DFT results

With r²SCAN, we obtain for Cu$_{13}$MnSn$_3$S$_{16}$ [P-43n] a volume of the conventional unit cell (66 atoms) of 1225 Å³.
Calculations on BaSiH$_6$ [R-3m] with r2SCAN+rVV10 yield a volume of the conventional unit cell (hexagonal axes) of 263.3 Å³ and a number of formula units Z of 3.
Calculations on TlAsGe$_2$N$_4$ [I-4] with MACE-MPA-0 (machine-learned potential) yield a volume of the conventional unit cell of 229.0 Å³, a number of formula units Z of 2 and a volume per atom of 14.31 Å³.
Calculations on AlBN$_2$ [Amm2] with rVV10 yield a volume of the conventional unit cell (24 atoms) of 275.1 Å³.